Calculated properties

Crystal  Space group  Theory  Energy gain of the most stable altermagnetic configuration over the lowest non-altermagnetic one [meV per magnetic atom]
VCuLiF7  C2/c  r2SCAN+U  -0.1